DFT-r2SCAN gives GaMgZn11 (C2/m) a quadrupole coupling size (Ga) of 6.28 MHz and a highest NQR line (Ga) of 3.31 MHz.
r2SCAN+U gives NaNiP3O9 (R3) a quadrupole coupling size (Ni) of 0.446 MHz, a highest NQR line (Ni) of 0.223 MHz, a field gradient Vzz (P) of -7.89 ×10²¹ V/m² and a field gradient's asymmetry (P) of 0.54.
r2SCAN+U gives Cl6CsPdPu (P312) a quadrupole coupling size (Cl) of 17.6 MHz and a highest NQR line (Cl) of 9.26 MHz.
DFT-r2SCAN predicts that Ti2NbRh (P4/mmm) has a quadrupole coupling size (Nb) of 50.9 MHz, a highest NQR line (Nb) of 8.49 MHz, a field gradient Vzz (Rh) of -5.79 ×10²¹ V/m² and a field gradient's asymmetry (Rh) of 0.00.
DFT-r2SCAN gives La2MgAu4Sn3 (P-4m2) a quadrupole coupling size (Mg) of 2.40 MHz and a highest NQR line (Mg) of 0.721 MHz.
r2SCAN+rVV10 gives TlGaZrBr6 (P-31c) a quadrupole coupling size (Br) of 87.4 MHz and a highest NQR line (Br) of 49.7 MHz.
DFT-r2SCAN predicts that Hf2NbGe6 (C222) has a quadrupole coupling size (Nb) of 21.3 MHz and a highest NQR line (Nb) of 3.55 MHz.
DFT-r2SCAN gives Ba2MgRh4Sb3 (P-4m2) a quadrupole coupling size (Mg) of 4.15 MHz and a highest NQR line (Mg) of 1.25 MHz.
DFT-r2SCAN gives Ge2Ni9Sb (P4/mmm) a quadrupole coupling size (Sb) of 42.6 MHz and a highest NQR line (Sb) of 12.8 MHz.
DFT-r2SCAN predicts that BrEuO2Sb (Cmcm) has a quadrupole coupling size (Sb) of 372 MHz, a highest NQR line (Sb) of 111 MHz, a field gradient Vzz (O) of 6.01 ×10²¹ V/m², a field gradient's asymmetry (O) of 0.76, a quadrupole coupling size (O) of 3.72 MHz and a highest NQR line (O) of 1.02 MHz.
r2SCAN+rVV10 predicts that Bi4SY5 (I4/m) has a quadrupole coupling size (S) of 1.90 MHz and a highest NQR line (S) of 0.949 MHz.
DFT-r2SCAN predicts that BiF4In (I4_1/amd) has a quadrupole coupling size (In) of 30.2 MHz, a highest NQR line (In) of 5.04 MHz, a field gradient Vzz (F) of 5.79 ×10²¹ V/m² and a field gradient's asymmetry (F) of 0.32.
r2SCAN+rVV10 gives Cu2I3Rb (Cmcm) a quadrupole coupling size (Cu) of 9.93 MHz and a highest NQR line (Cu) of 5.51 MHz.
DFT-r2SCAN gives MgPd4Zn (C2/m) a quadrupole coupling size (Zn) of 2.55 MHz and a highest NQR line (Zn) of 0.738 MHz.
r2SCAN+rVV10 gives Cu2In2STe3 (C2) a quadrupole coupling size (In) of 37.8 MHz, a highest NQR line (In) of 6.30 MHz, a field gradient Vzz (S) of -5.56 ×10²¹ V/m², a field gradient's asymmetry (S) of 0.80, a quadrupole coupling size (S) of 9.33 MHz and a highest NQR line (S) of 5.14 MHz.
DFT-r2SCAN gives Cu3Ga2Sc (P6_3/mmc) a quadrupole coupling size (Ga) of 21.7 MHz and a highest NQR line (Ga) of 10.9 MHz.
DFT-r2SCAN gives BiGaOSc4 (Cmcm) a quadrupole coupling size (Bi) of 39.0 MHz, a highest NQR line (Bi) of 6.46 MHz, a field gradient Vzz (O) of 2.83 ×10²¹ V/m², a field gradient's asymmetry (O) of 0.02, a quadrupole coupling size (O) of 1.75 MHz and a highest NQR line (O) of 0.526 MHz.
DFT-r2SCAN predicts that Pt9Al2Sb (P4/mmm) has a quadrupole coupling size (Sb) of 79.7 MHz and a highest NQR line (Sb) of 23.9 MHz.
DFT-r2SCAN predicts that Ga3Ni4Zn (P4/mmm) has a quadrupole coupling size (Zn) of 0.614 MHz and a highest NQR line (Zn) of 0.184 MHz.
r2SCAN+U gives Cs2PuO2Br4 (P21/c) a quadrupole coupling size (O) of 1.75 MHz and a highest NQR line (O) of 0.524 MHz.
r2SCAN+rVV10 predicts that AuInS2 (Ibam) has a quadrupole coupling size (S) of 5.82 MHz and a highest NQR line (S) of 2.92 MHz.
DFT-r2SCAN gives CaLiSb (Pnma) a quadrupole coupling size (Ca) of 1.03 MHz, a highest NQR line (Ca) of 0.219 MHz, a field gradient Vzz (Sb) of 4.77 ×10²¹ V/m², a field gradient's asymmetry (Sb) of 0.20, a quadrupole coupling size (Sb) of 62.6 MHz and a highest NQR line (Sb) of 18.6 MHz.
r2SCAN+rVV10 gives C8H20Cl4CuN2O4 (P21/c) a quadrupole coupling size (Cu) of 53.6 MHz and a highest NQR line (Cu) of 26.8 MHz.
DFT-r2SCAN gives CaRuSi3 (I4mm) a quadrupole coupling size (Ru) of 39.6 MHz and a highest NQR line (Ru) of 11.9 MHz.